DFT results

Formula, Symmetry, Theory, Result
Ru15Os16IrSi32, Im-3m, r²SCAN, cell volume (Z = 2) 1604 Å³
ordered In0.5Al0.5P0.75As0.25, P-4m2, HSE12s, cell volume (8 atoms) 187.8 Å³